PBE gives HfTiVN3 in C2/m (remark: doubtful; another spin order may be lower) a total magnetic moment per formula unit of 0.52 μB.

r²SCAN+rVV10 gives Ba2SrO3 in P-3m1 a net moment per formula unit of 0.00 μB.

r²SCAN+U gives GaVO4 in P3121 a total spin moment per formula unit of 0.00 μB.

PBE gives cubic Laves phase NpRu₂ a magnetic moment of 2.62 μB per formula unit.

r2SCAN gives Fr2BiNpO6 in Fm-3m a magnetic moment of 0.00 μB/formula unit.

r²SCAN+rVV10 predicts that YWSbO7 in P21/c has a magnetic moment per formula unit of 0.00 μB.

PBE gives LuRu₂B₆ in Immm, No. 71 a M_tot of 0.00 μB per formula unit.

r2SCAN gives SrMg₉Al₃ in C2/m, No. 12 a total magnetic moment of 0.00 μB per formula unit.

r²SCAN+rVV10 predicts that CaPdBi in F-43m, No. 216 has a total magnetic moment of 0.00 μB/formula unit.

r²SCAN+rVV10 gives Sr₂Lu₅As₅ in I4/mmm, No. 139 a total magnetic moment per formula unit of 0.56 μB.

r2SCAN gives Li₂Al₃SbO₈ in R-3m, No. 166 a total spin moment of 0.00 μB/formula unit.

r2SCAN gives KWO3 in Pm-3m a total spin moment of 0.00 μB/formula unit.

HSE06+D3(BJ) gives KOsOCl₄ in C2/m, No. 12 (remark: doubtful; other calculations of this phase find no net moment) a net moment per formula unit of 1.00 μB.

r2SCAN gives YbBe₂N₂ in P-3m1, No. 164 a M_tot of 0.06 μB per formula unit.

r2SCAN gives MnNi2 in I41/amd (remark: the magnetic order is undecided) a total spin moment per formula unit of 4.88 μB.

r2SCAN gives Th₃P₂Te in P-3m1, No. 164 a total magnetic moment per formula unit of 0.00 μB.

r2SCAN predicts that antiperovskite Ce₃AlN in Pm-3m, No. 221 (remark: the magnetic order is undecided) has a net magnetic moment of 2.69 μB per formula unit.

r2SCAN predicts that ThTcSi in Pnma, No. 62 has a magnetic moment per formula unit of 0.00 μB.

PBEsol predicts that Ho2O3 in P-3m1 (remark: not the ground state) has a total spin moment per formula unit of 8.0 μB.

BLYP predicts that CrV2NbN4 in C2/m (remark: another spin order may be lower) has a magnetic moment of 2.73 μB per formula unit.

r2SCAN predicts that NbSiO4 in I41/amd has a magnetic moment of 0.00 μB per formula unit.

r²SCAN+rVV10 gives CoAl₂Se₄ in P-42c, No. 112 a net magnetic moment of 0.00 μB per formula unit.

r2SCAN gives VRh4Zn3 in Pmmm a net magnetic moment of 0.36 μB per formula unit.

r²SCAN+rVV10 predicts that Sr6Bi2PSe in P21/c has a magnetic moment of 0.98 μB per formula unit.

PBE gives NiAs-type MnSb in P63/mmc a net magnetic moment of 3.12 μB/formula unit.

HSE06+D3 predicts that SiSe2 in P21/c has a total magnetic moment per formula unit of 0.00 μB.

PBEsol predicts that Hg₉(BO₃)₂ in R-3, No. 148 has a total spin moment of 0.00 μB/formula unit.

r2SCAN predicts that Nb₃Cr₂In in P4₂/mmc, No. 131 (remark: the magnetic order is undecided) has a M_tot of 0.28 μB per formula unit.

mBEEF predicts that NiAgCu₃ in Cm, No. 8 has a net magnetic moment of 0.47 μB per formula unit.

r²SCAN+U predicts that BiMn₂O₂(AsO₄) in Pnma, No. 62 has a magnetic moment of 0.00 μB per formula unit.

r2SCAN gives CaMg4Pb2Ge in P4/mmm a net moment per formula unit of 0.00 μB.

r2SCAN gives PbMn₂F₆ in P-31m, No. 162 (remark: other calculations of this phase find no net moment) a magnetic moment per formula unit of 10.00 μB.